Simulation summary

LaAl11 (I41/amd) by r2SCAN, harmonic, at constant volume -> harmonic vibrational heat capacity at 298 K calculated with r2SCAN 271 J/(mol K)